Simulation summary

Within r2SCAN meta-GGA, NdCe3La4N8 in R-3m is found to have a net moment μ_net not counting the neodymium 4f electrons of 0.00 μB per formula unit.